DFT results

DFT-r2SCAN gives GeLi2OS3Yb (No. 8) an electron DOS effective mass of 0.85 m0, a NC (300 K) of 2e+19 cm⁻³, a CB1–CB2 separation of 1.19 eV and an energy spacing of the two uppermost valence bands of 0.00 eV. r2SCAN+U predicts that Li3Ni5OF11 (P1) has an electron DOS effective mass of 11 m0, a NC (300 K) of 9.2e+20 cm⁻³, an energy separation to the next conduction band of the same spin of 0.02 eV, an energy distance to the bottom of the conduction band of opposite spin of 0.19 eV, a hole effective mass of 7.1 m0 and a DOS effective mass m*_DOS (holes) of 5.2 m0. DFT-r2SCAN predicts that K3Pb2RbZn2 (No. 6) has an electron DOS effective mass of 0.81 m0, a NC (300 K) of 1.8e+19 cm⁻³, a CB1–CB2 separation of 0.14 eV, a hole effective mass of 0.99 m0, a DOS effective mass m*_DOS (holes) of 1.2 m0 and a 300 K effective density of valence-band states NV of 3.2e+19 cm⁻³. r2SCAN+rVV10 predicts that P2Se (Cm) has an electron DOS effective mass of 1.0 m0, a NC (300 K) of 2.5e+19 cm⁻³, a CB1–CB2 separation of 0.66 eV, a hole effective mass of 0.77 m0, a DOS effective mass m*_DOS (holes) of 1.1 m0 and a 300 K effective density of valence-band states NV of 2.9e+19 cm⁻³. r2SCAN+U gives TlHgCrF6 (P312) an electron DOS effective mass of 1.0 m0, a NC (300 K) of 2.6e+19 cm⁻³, an energy separation to the next conduction band of the same spin of 0.28 eV, a hole effective mass of 9.7 m0, a DOS effective mass m*_DOS (holes) of 10 m0 and a 300 K effective density of valence-band states NV of 7.9e+20 cm⁻³. r2SCAN+rVV10 predicts that C13H15Cl4NO4 (No. 4) has an electron DOS effective mass of 15 m0, a NC (300 K) of 1.4e+21 cm⁻³, a CB1–CB2 separation of 0.00 eV, a hole effective mass of 31 m0, a DOS effective mass m*_DOS (holes) of 15 m0 and a 300 K effective density of valence-band states NV of 1.5e+21 cm⁻³. DFT-r2SCAN predicts that K2NaBrF2 (P4/mmm) has an electron DOS effective mass of 0.45 m0, a NC (300 K) of 7.6e+18 cm⁻³, a CB1–CB2 separation of 1.83 eV, a hole effective mass of 2.5 m0, a DOS effective mass m*_DOS (holes) of 12 m0 and a 300 K effective density of valence-band states NV of 1.1e+21 cm⁻³. DFT-r2SCAN gives Na2CdTiO4 (I-4) an electron DOS effective mass of 0.66 m0, a NC (300 K) of 1.3e+19 cm⁻³, a CB1–CB2 separation of 2.02 eV, a hole effective mass of 4.9 m0, a DOS effective mass m*_DOS (holes) of 8.5 m0 and a 300 K effective density of valence-band states NV of 6.2e+20 cm⁻³. r2SCAN+rVV10 predicts that Br6CaLiY (No. 163) has an electron DOS effective mass of 3.4 m0, a NC (300 K) of 1.6e+20 cm⁻³, a CB1–CB2 separation of 0.00 eV, a hole effective mass of 1.8 m0, a DOS effective mass m*_DOS (holes) of 2.6 m0 and a 300 K effective density of valence-band states NV of 1e+20 cm⁻³. DFT-r2SCAN predicts that LaN3Pu (No. 2) has an electron DOS effective mass of 1.0 m0, a NC (300 K) of 2.5e+19 cm⁻³, an energy separation to the next conduction band of the same spin of 0.38 eV, an energy distance to the bottom of the conduction band of opposite spin of 0.72 eV, a hole effective mass of 2.9 m0 and a DOS effective mass m*_DOS (holes) of 2.4 m0. r2SCAN+U predicts that BiLi3MnO6 (No. 5) has an electron DOS effective mass of 1.2 m0, a NC (300 K) of 3.3e+19 cm⁻³, an energy separation to the next conduction band of the same spin of 0.32 eV, a hole effective mass of 14 m0, a DOS effective mass m*_DOS (holes) of 19 m0 and a 300 K effective density of valence-band states NV of 2.1e+21 cm⁻³. r2SCAN+rVV10 gives Br4I2PuRb2 (No. 12) an electron DOS effective mass of 8.3 m0, a NC (300 K) of 6e+20 cm⁻³, an energy separation to the next conduction band of the same spin of 0.22 eV, a hole effective mass of 2.7 m0, a DOS effective mass m*_DOS (holes) of 3.8 m0 and a 300 K effective density of valence-band states NV of 1.9e+20 cm⁻³. r2SCAN+rVV10 predicts that AgCl2F2 (No. 127) has an electron DOS effective mass of 4.3 m0, a NC (300 K) of 2.3e+20 cm⁻³, an energy separation to the next conduction band of the same spin of 1.61 eV, a hole effective mass of 1.1 m0, a DOS effective mass m*_DOS (holes) of 7.1 m0 and a 300 K effective density of valence-band states NV of 4.8e+20 cm⁻³. r2SCAN+rVV10 gives Cl2I2Rb2Sn (No. 139) an electron DOS effective mass of 0.74 m0, a NC (300 K) of 1.6e+19 cm⁻³, a CB1–CB2 separation of 0.00 eV, a hole effective mass of 0.24 m0, a DOS effective mass m*_DOS (holes) of 0.79 m0 and a 300 K effective density of valence-band states NV of 1.8e+19 cm⁻³. DFT-r2SCAN gives scheelite-type CaO4W an electron DOS effective mass of 3.7 m0, a NC (300 K) of 1.8e+20 cm⁻³, a CB1–CB2 separation of 0.16 eV, a hole effective mass of 3.2 m0, a DOS effective mass m*_DOS (holes) of 6.4 m0 and a 300 K effective density of valence-band states NV of 4.1e+20 cm⁻³. r2SCAN+rVV10 predicts that AlLa3MnSe7 (No. 173) has an electron DOS effective mass of 7.3 m0, a NC (300 K) of 4.9e+20 cm⁻³, an energy separation to the next conduction band of the same spin of 0.00 eV, a hole effective mass of 2.3 m0, a DOS effective mass m*_DOS (holes) of 4.4 m0 and a 300 K effective density of valence-band states NV of 2.3e+20 cm⁻³. DFT-r2SCAN predicts that AcN6TmW2 (No. 15) has an electron DOS effective mass of 3.8 m0, a NC (300 K) of 1.9e+20 cm⁻³, a CB1–CB2 separation of 0.00 eV, a hole effective mass of 1.3 m0, a DOS effective mass m*_DOS (holes) of 1.3 m0 and a 300 K effective density of valence-band states NV of 3.6e+19 cm⁻³. DFT-r2SCAN gives Na2MgPuS4 (P2/m) an electron DOS effective mass of 11 m0, a NC (300 K) of 9.2e+20 cm⁻³, an energy separation to the next conduction band of the same spin of 0.00 eV, a hole effective mass of 3.8 m0, a DOS effective mass m*_DOS (holes) of 4.1 m0 and a 300 K effective density of valence-band states NV of 2.1e+20 cm⁻³. r2SCAN+rVV10 gives AgAs2Br (No. 156) an electron DOS effective mass of 0.92 m0, a NC (300 K) of 2.2e+19 cm⁻³, a CB1–CB2 separation of 1.69 eV, a hole effective mass of 0.53 m0, a DOS effective mass m*_DOS (holes) of 2.0 m0 and a 300 K effective density of valence-band states NV of 7.1e+19 cm⁻³. DFT-r2SCAN gives Eu2H6Mg (No. 164) an electron DOS effective mass of 1.1 m0, a NC (300 K) of 2.9e+19 cm⁻³, an energy separation to the next conduction band of the same spin of 0.55 eV, an energy distance to the bottom of the conduction band of opposite spin of 0.35 eV, a hole effective mass of 1.2 m0 and a DOS effective mass m*_DOS (holes) of 2.3 m0. r2SCAN+rVV10 predicts that Ba7Sb4O (C2/m) has an electron DOS effective mass of 1.9 m0, a NC (300 K) of 6.8e+19 cm⁻³, a CB1–CB2 separation of 0.30 eV, a hole effective mass of 2.5 m0, a DOS effective mass m*_DOS (holes) of 4.9 m0 and a 300 K effective density of valence-band states NV of 2.7e+20 cm⁻³. r2SCAN+rVV10 predicts that C8H10N4OS2 (No. 4) has an electron DOS effective mass of 4.2 m0, a NC (300 K) of 2.1e+20 cm⁻³, a CB1–CB2 separation of 0.00 eV, a hole effective mass of 2.7 m0, a DOS effective mass m*_DOS (holes) of 2.9 m0 and a 300 K effective density of valence-band states NV of 1.3e+20 cm⁻³. r2SCAN+rVV10 predicts that Ba2Se4Si (No. 40) has an electron DOS effective mass of 0.64 m0, a NC (300 K) of 1.3e+19 cm⁻³, a CB1–CB2 separation of 0.13 eV, a hole effective mass of 1.8 m0, a DOS effective mass m*_DOS (holes) of 2.9 m0 and a 300 K effective density of valence-band states NV of 1.3e+20 cm⁻³. r2SCAN+rVV10 predicts that Br6KNaRu (No. 149) has an electron DOS effective mass of 7.9 m0, a NC (300 K) of 5.5e+20 cm⁻³, an energy separation to the next conduction band of the same spin of 0.00 eV, a hole effective mass of 5.1 m0, a DOS effective mass m*_DOS (holes) of 3.8 m0 and a 300 K effective density of valence-band states NV of 1.9e+20 cm⁻³. DFT-r2SCAN gives BaH4KLi (No. 63) an electron DOS effective mass of 1.6 m0, a NC (300 K) of 5e+19 cm⁻³, a CB1–CB2 separation of 0.00 eV, a hole effective mass of 1.2 m0, a DOS effective mass m*_DOS (holes) of 2.2 m0 and a 300 K effective density of valence-band states NV of 8.1e+19 cm⁻³. r2SCAN+rVV10 predicts that Cs2NpSc2Te6 (No. 12) has an electron DOS effective mass of 4.9 m0, a NC (300 K) of 2.8e+20 cm⁻³, an energy separation to the next conduction band of the same spin of 0.01 eV, a hole effective mass of 1.0 m0, a DOS effective mass m*_DOS (holes) of 2.2 m0 and a 300 K effective density of valence-band states NV of 8.1e+19 cm⁻³. r2SCAN+rVV10 predicts that K2Pd3PtSe6 (R-3m) has an electron DOS effective mass of 1.6 m0, a NC (300 K) of 5.2e+19 cm⁻³, a CB1–CB2 separation of 0.17 eV, a hole effective mass of 1.9 m0, a DOS effective mass m*_DOS (holes) of 7.5 m0 and a 300 K effective density of valence-band states NV of 5.2e+20 cm⁻³. r2SCAN+U+rVV10 gives Cl6SnTiTl (No. 15) an electron DOS effective mass of 9.0 m0, a NC (300 K) of 6.8e+20 cm⁻³, an energy separation to the next conduction band of the same spin of 0.00 eV, an energy distance to the bottom of the conduction band of opposite spin of 0.61 eV, a hole effective mass of 2.5 m0 and a DOS effective mass m*_DOS (holes) of 1.4 m0. r2SCAN+U predicts that O9V3Zr (No. 9) has an electron DOS effective mass of 0.78 m0, a NC (300 K) of 1.7e+19 cm⁻³, an energy separation to the next conduction band of the same spin of 0.43 eV, an energy distance to the bottom of the conduction band of opposite spin of 0.29 eV, a hole effective mass of 8.0 m0 and a DOS effective mass m*_DOS (holes) of 5.6 m0. DFT-r2SCAN predicts that YScOSe2 (P4/nmm) has an electron DOS effective mass of 0.88 m0, a NC (300 K) of 2.1e+19 cm⁻³, a CB1–CB2 separation of 0.43 eV, a hole effective mass of 0.96 m0, a DOS effective mass m*_DOS (holes) of 5.3 m0 and a 300 K effective density of valence-band states NV of 3.1e+20 cm⁻³. DFT-r2SCAN predicts that SmMo2SbO9 (C2/c) has an electron DOS effective mass of 3.4 m0, a NC (300 K) of 1.6e+20 cm⁻³, a CB1–CB2 separation of 0.00 eV, a hole effective mass of 12 m0, a DOS effective mass m*_DOS (holes) of 7.6 m0 and a 300 K effective density of valence-band states NV of 5.3e+20 cm⁻³. DFT-r2SCAN gives MnN2Na2 (No. 72) an electron DOS effective mass of 3.2 m0, a NC (300 K) of 1.4e+20 cm⁻³, an energy separation to the next conduction band of the same spin of 0.00 eV, a hole effective mass of 3.3 m0, a DOS effective mass m*_DOS (holes) of 8.8 m0 and a 300 K effective density of valence-band states NV of 6.5e+20 cm⁻³.